Heusler FeCo2Ge [Fm-3m] | PBEsol | total spin moment: 5.37 μB per formula unit
KMnF3 [P21/m] | HSE06 (remark: not the ground state) | total spin moment: 5.0 μB per formula unit
NpAu2Ge2 [I4/mmm] | AM05 (remark: not the ground state) | total spin moment: 4.1 μB per formula unit
Bi2GaO4Br [P4/nbm] | r2SCAN+rVV10 | total spin moment: 0.00 μB per formula unit
Ba13Sn5Te12 [P-3m1] | PBEsol | total spin moment: 0.00 μB per formula unit
VIr2Te6 [C2/m] | N12 (remark: other calculations of this phase find no net moment) | total spin moment: 1.48 μB per formula unit
CoAlCrBSe6 [P-31m] | r2SCAN+rVV10 | total spin moment: 2.06 μB per formula unit
NiSi3 [R-3m] | r2SCAN | total spin moment: 0.00 μB per formula unit
manganese(II) oxide (MnO) [R-3m] | LDA+U | total spin moment: 0.00 μB per formula unit
AgCu2AsS4 [I-4] | HSE06 | total spin moment: 0.00 μB per formula unit
Sc6Cu2Ag [Immm] | r2SCAN | total spin moment: 0.46 μB per formula unit
Sc2GaS [Cmcm] | r2SCAN | total spin moment: 0.00 μB per formula unit
RbGeF3 [R3m] | r2SCAN | total spin moment: 0.00 μB per formula unit
Cs4SnF6 [Imm2] | r2SCAN+rVV10 | total spin moment: 0.00 μB per formula unit
Na3CeI4Br2 [C2] | r2SCAN+U | total spin moment: 1.0 μB per formula unit
TaPdPt2 [I4/mmm] | r2SCAN | total spin moment: 0.00 μB per formula unit
W3Mo2CrN6 [C2/m] | PBE (remark: another spin order may be lower) | total spin moment: 2.05 μB per formula unit
Cs7Ni2F11 [I4/mmm] | PBEsol | total spin moment: 0.00 μB per formula unit
Ho8Mg5Ni6 [P4/mbm] | r2SCAN (remark: 4f moments left out) | total spin moment: 0.00 μB per formula unit
Mn2CoNi [Pmmm] | PBEsol | total spin moment: 0.00 μB per formula unit
ScFeO3 [R-3c] | vdW-DF-cx (remark: another spin order may be lower) | total spin moment: 1.01 μB per formula unit
Tl3TaS4 [I-43m] | vdW-DF-cx | total spin moment: 0.00 μB per formula unit
InAsSe3 [Cmc21] | rev-vdW-DF2 | total spin moment: 0.00 μB per formula unit
cesium hexafluorouranate(V) (CsUF6) [R-3] | HSE06 | total spin moment: 1.00 μB per formula unit
Rb3CrO8 [I-42m] | HSE06 | total spin moment: 1.00 μB per formula unit
Cs2PtGe3 [P-62m] | r2SCAN+rVV10 | total spin moment: 0.00 μB per formula unit
Cu2MnTiS2Se2 [Fmm2] | MS0 (remark: not the ground state) | total spin moment: 5.00 μB per formula unit
Ta2CoAl4 [Cm] | PBEsol | total spin moment: 0.30 μB per formula unit
CoAg [P-6m2] | optB86b-vdW (remark: another spin order may be lower) | total spin moment: 1.67 μB per formula unit
RbScTe2 [R-3m] | r2SCANh | total spin moment: 0.00 μB per formula unit
MgPt2RhO6 [Cmmm] | r2SCAN | total spin moment: 0.38 μB per formula unit
MnCo [Pm-3m] | r2SCAN+rVV10 | total spin moment: 4.0 μB per formula unit